Compound & Space group & Method & E$_{hull}$ [meV atom⁻¹] & Cohesive energy (E$_{coh}$) [eV atom⁻¹] & Mass density [g/cm³] & Total magnetic moment [μB per formula unit] & Spin-orbit-corrected formation energy per atom [eV atom⁻¹] \\
\hline
CmS$_{2}$ & P2$_{1}$/c & r2SCAN & 2 & 5.14 & 8.07 & 0.00 & -1.887 \\